| Formula | Symmetry | Method | Result |
|---|---|---|---|
| triclinic KLi$_3$GeO$_4$ | P-1, no. 2 | r²SCAN | C45 0.0 GPa; C46 -3.1 GPa; C56 -1.7 GPa |
| monoclinic La$_4$AgSe$_7$ | C2/m, no. 12 | TM | average DOS within approximately ±0.4 eV of the Fermi level 0.076 states/eV per atom |